Computed values

| formula | space group | method | result |
|---|---|---|---|
| BiSbO$_{4}$ | I4$_{1}$/a, #88 | DFT (r2SCAN) | unit cell volume (24 atoms) 327.1 Å³ |
| Ti2GeSi | P4/mmm | MACE-MPA-0 (machine-learned potential) | unit cell volume (4 atoms) 59.87 Å³ |
| LiVPtCd intermetallic | F$\bar{4}$3m, #216 | hybrid DFT (HSE06) | unit cell volume 237.7 Å³; number of atoms in the cell 16 |
| hafnium tungsten aluminum nitride (HfW$_{2}$AlN$_{4}$) | P3m1, #156 | hybrid DFT (HSE06) | unit cell volume 95.53 Å³; number of atoms in the cell 8; volume per atom 11.94 Å³ |